Within r2SCAN, tetragonal LiMgBN2 (I-4m2) is found to have a volume of the unit cell (10 atoms) of 125.9 Å³.

Within HSE06, triclinic Zn4Ga3Al5O16 (P1) is found to have a volume of the unit cell of 273.8 Å³, a number of formula units Z of 1 and a volume per atom of 9.780 Å³.

Ta2IrCo2 (P4/mbm) was studied in r2SCAN, where its volume of the unit cell (10 atoms) equals 138.4 Å³ and its volume per atom equals 13.84 Å³.

Within LDA, monoclinic NbMoSe2Te2 (P2/m) (remark: doubtful: it relaxed to a cell whose proportions differ from the given one's by over 8%) is found to have a volume of the unit cell of 136.3 Å³, a number of formula units Z of 1 and a volume per atom of 22.71 Å³.